Computed values

Ni3Bi2Te2 in C2/m / PBEsol+DMFT / γ: 12.117 mJ/(mol K²)
VS2 in R3m / PBEsol+DMFT / γ: 8.619 mJ/(mol K²)
B27 TiSi, -1% equibiaxial strain in (001) / PBEsol+DMFT / γ: 1.448 mJ/(mol K²)
tetragonal TiNbSi in I4mm / PBEsol+DMFT / γ: 7.542 mJ/(mol K²)
orthorhombic Co3Ni3Pt2 in Pmmm / PBEsol+DMFT / γ: 167.36 mJ/(mol K²)
tetragonal SrZrPd2 in P4/mmm, -1.5% equibiaxial strain in (001) / PBEsol+DMFT / γ: 5.760 mJ/(mol K²)
Gd6CoTe2 in P-62m, -2% uniaxial strain along [0001] / PBEsol+DMFT / γ: 20.088 mJ/(mol K²)
rhombohedral Co4Ag in R-3m / PBEsol+DMFT / γ: 71.35 mJ/(mol K²)
CuClI in P-1 / PBEsol+DMFT / γ: 2.481 mJ/(mol K²)
hexagonal Ta2Fe3Co in P6_3/mmc / PBEsol+DMFT / γ: 31.974 mJ/(mol K²)
Co in P4132 / PBEsol+DMFT / γ: 16.58 mJ/(mol K²) [observed: Co (P63/mmc): Sommerfeld coefficient 4.73 mJ/(mol K²) (low-temperature specific heat)]
hexagonal Ru4Rh3 in P6_3/m / PBEsol+DMFT / γ: 15.820 mJ/(mol K²)